When C15 CaAl2 (Fd-3m) is calculated with PET-OMAD-S (machine-learned potential), the unit-cell volume is 501.6 Å³, the number of atoms in the cell is 24 and the volume per atom is 20.90 Å³. When Ag3Zn (Pm-3m) is calculated with DFT-PBEsol, the unit cell volume (Z = 1) is 63.98 Å³. We ran DFT-PBE on NiMo (P2/m, monoclinic) and found that its cell volume V is 106.5 Å³ and its number of atoms in the cell is 8. We ran r²SCAN0 on CTGS (calcium tantalum gallium silicate) and found that its cell volume V (23 atoms) is 279.4 Å³.